r2SCAN + SOC gives electron carriers in InO3Sc (R-3) a Seebeck coefficient at 600 K (doping 1e+18 per cm³) of -487 μV/K, a Seebeck coefficient at 600 K (doping 1e+19 per cm³) of -291 μV/K and a Seebeck coefficient at 600 K (doping 1e+20 per cm³) of -120 μV/K.